Zn4Hg3CdS8 (space group P3m1) by r²SCAN → volume of the conventional unit cell (16 atoms) 361.0 Å³
PtFe2 (space group Cmmm) by GGA-PBEsol → volume of the conventional unit cell 153.2 Å³, number of atoms in the cell 12
Ir2KB2 (space group I4/mmm) by r²SCAN → volume of the conventional unit cell (Z = 2) 182.1 Å³
Mg2SSe (space group C2/c) by r²SCAN → volume of the conventional unit cell 606.0 Å³, number of formula units Z 8
Zn3BeO4 (space group Cm) by DFT-LDA → volume of the conventional unit cell (Z = 2) 161.4 Å³
FrAsH (space group C2/m) by GGA-PBEsol → volume of the conventional unit cell (12 atoms) 343.9 Å³
CrZnF6 (space group R-3) by GGA-PBEsol → volume of the conventional unit cell (hexagonal axes, 24 atoms) 290.9 Å³, volume per atom 12.12 Å³
HfZrTi2S4Se4 (space group C2/m) by rev-vdW-DF2 → volume of the conventional unit cell 520.6 Å³, number of formula units Z 2, volume per atom 21.69 Å³